DFT results

At the PBEsol+DMFT level, NiY2N2 (No. 139) shows a Sommerfeld constant of 0.370 mJ/(mol K²).